Calculated properties

GGA-PBEsol gives CsRbAg6Te4 (C2/m, no. 12) (+1.6% uniaxial strain along [001], other dimensions held) (remark: doubtful: the result may have an error that comes from the set-up or the analysis) a harmonic mean of the directional hole effective masses of 0.484 m0.
MS0 gives Ca4GaTaO8 (Cmmm, no. 65) (remark: doubtful) a harmonic mean of the directional hole effective masses of 1.538 m0.
DFT-LDA predicts that Ba2Hg4Si3GeO14 (Pm, no. 6) has a harmonic mean of the directional hole effective masses of 2.433 m0.
SOGGA11 predicts that carbon dioxide (CO2) (Cmce, no. 64) (at 2 GPa) has a harmonic mean of the directional hole effective masses of 2.822 m0.
r²SCAN predicts that PbMgS2 (P3m1, no. 156) has a harmonic mean of the directional hole effective masses of 0.660 m0.
TASK predicts that Pb3Be3S2Se4 (Cm, no. 8) (-1.5% uniaxial strain along [010]) has a harmonic mean of the directional hole effective masses of 0.721 m0.
GLLB-SC gives CdZn2HgTe4 (I-4, no. 82) a harmonic mean of the directional hole effective masses of 0.142 m0.
r²SCAN predicts that Al8PAs5Sb2 (R3m, no. 160) has a harmonic mean of the directional hole effective masses of 0.298 m0.
GFN1-xTB (tight binding) predicts that SiC (P3m1) (+2% uniaxial strain along [1-100], other dimensions held) has a harmonic mean of the directional hole effective masses of 0.986 m0, a ΔE vs. the undeformed cell of 5.535 meV per atom and a uniaxial tensile stress (negative in compression) of 7.747 GPa. Measurements on unstrained SiC (alpha, wurtzite, P63mc) find a hole mass of 1 m_e (300 K).
r²SCAN gives Zn2GeSiSb4 (I-4) a harmonic mean of the directional hole effective masses of 0.083 m0 and a maximum zone-centre phonon frequency ω_max of the modelled cell of 332.2 1/cm.
TPSS predicts that CsCl-type caesium bromide (-2.4% biaxial strain in the (110) plane) (remark: doubtful) has a harmonic mean of the directional hole effective masses of 1.274 m0.
GGA-PBEsol gives Mg5VO6 (C2/m, no. 12) (remark: doubtful) a harmonic mean of the directional hole effective masses of 4.814 m0.
GLLB-SC predicts that Sr2SiGeH12 (R-3m, no. 166) (+2.4% biaxial strain in the (0001) plane, other dimensions held) has a harmonic mean of the directional hole effective masses of 1.075 m0.
DFT-LDA gives CaSnC2O6 (R-3, no. 148) a harmonic mean of the directional hole effective masses of 2.376 m0, a G_VRH of 25.71 GPa, a VRH-averaged elastic modulus E of 70.21 GPa, a C11 of 159.4 GPa and a C12 of 80.17 GPa.
mBJ gives Zn3SnSi2O9 (C2) (remark: doubtful) a harmonic mean of the directional hole effective masses of 2.352 m0.
r²SCAN predicts that Sr2CdAsSb (Cmc2_1, no. 36) has a harmonic mean of the directional hole effective masses of 0.368 m0.